DFT results

r2SCAN+rVV10 gives orthorhombic Cs8Sb2Te [No. 71] an antimony electric field gradient (Vzz) of -5.39 ×10²¹ V/m², an EFG asymmetry parameter η at the Sb site of 0.04, a magnitude of the Sb quadrupole coupling constant of 70.8 MHz, a highest Sb NQR frequency of 21.2 MHz, a tellurium electric field gradient (Vzz) of 8.40 ×10²¹ V/m² and an EFG asymmetry parameter η at the Te site of 0.04. r2SCAN gives orthorhombic Rh3TiZn2 [No. 65] an unscreened Drude plasma frequency ħω_p of 3.59 eV, a minimum unscreened plasma energy over polarizations of 3.27 eV, a lowest plasmon excitation energy of 13.26 eV, a solar absorptance of an opaque sample of 45 %, a visible transmittance T_vis at a film thickness of 10 nm of 21 % and a hyperbolic bandwidth of 0.00 eV.